{"compound": "YTi2Pt9", "space_group": "No. 123", "method": "r2SCAN", "electrons per atom (filled shells, Y 4d)": 2.2, "band centre from the Fermi level (filled shells, Y 4d) [eV]": -3.67, "electrons per atom (filled shells, Ti 3d)": 2.7, "band centre from the Fermi level (filled shells, Ti 3d) [eV]": -3.18, "electrons per atom (filled shells, Pt 5d)": 9.0, "band centre from the Fermi level (filled shells, Pt 5d) [eV]": -3.67}
{"compound": "BaMn3S4", "space_group": "P3121", "method": "PET-OMat, harmonic, on a structure that the potential relaxed and DFT didn't", "lowest optical phonon at Γ (negative if imaginary) by a learned potential [cm⁻¹]": 32, "highest phonon at Γ without the LO shift by a learned potential [cm⁻¹]": 320, "lowest phonon among the waves that double the cell (negative if imaginary) by a learned potential [cm⁻¹]": 19, "most imaginary phonon (negative, or 0 if there is none) by a learned potential [cm⁻¹]": 0, "top of the phonon spectrum by a learned potential [cm⁻¹]": 323, "mean phonon frequency by a learned potential [cm⁻¹]": 168}
{"compound": "Co(N2H5)2(SO4)2", "space_group": "No. 2", "method": "r2SCAN+U+rVV10", "distance to the next valence band of its spin [eV]": 0.14}
{"compound": "Tl2AgCuS2", "space_group": "No. 72", "method": "r2SCAN+rVV10", "mean electron effective mass [electron masses]": 0.22}
{"compound": "CsGa2PaBr8", "space_group": "No. 2", "method": "r2SCAN+rVV10", "electrons per atom (filled shells, Pa 5f)": 1.6, "band centre from the valence band top (filled shells, Pa 5f) [eV]": -2.39, "electrons per atom (filled shells, Br 4p)": 5.2, "band centre from the valence band top (filled shells, Br 4p) [eV]": -2.60}
{"compound": "Sc8GeTe4Se3", "space_group": "No. 166", "method": "r2SCAN", "absorption of a small sphere in water (400 to 700 nm) [μm²/μm³]": 18, "absorption of a small sphere in water (700 to 1350 nm) [μm²/μm³]": 13}
{"compound": "CsClF6", "space_group": "No. 166", "method": "HSE06", "volume [Å³ per atom]": 18.8}
{"compound": "Ba2HoInSe5", "space_group": "No. 36", "method": "r2SCAN+rVV10", "mean Bader charge (Ba) [e]": 1.46, "mean Bader charge (Ho) [e]": 1.88, "mean Bader charge (In) [e]": 1.10, "mean Bader charge (Se) [e]": -1.18}
{"compound": "Ba6Ga10Al2O23(O2)", "space_group": "No. 5", "method": "derived from HSE06, and from the study of self-trapping (r2SCAN, with the carrier's self-interaction removed), with any spin-orbit correction", "theoretical band gap, with any spin-orbit shift, less the depth of the self-trapped hole's level [eV]": 1.91}
{"compound": "BaInIO6", "space_group": "P312", "method": "r2SCAN", "isochoric specific heat at 298 K [J/(g K)]": 0.359}
{"compound": "In3Se", "space_group": "I4/mmm", "method": "r2SCAN", "density of states within about 0.2 eV of the Fermi level [states/eV per atom]": 0.314, "energy relative to the Imm2 structure [meV/atom]": 118.9}
{"compound": "Y4Rh2CuGa", "space_group": "No. 123", "method": "r2SCAN", "remark": "metallic, and in good metals electrons carry most of the heat", "bulk over shear modulus": 2.81, "longitudinal sound speed [km/s]": 4.45, "transverse sound speed [km/s]": 2.19, "mean sound speed [km/s]": 2.46, "Debye temperature [K]": 266, "minimum lattice thermal conductivity [W/(m K)]": 0.65}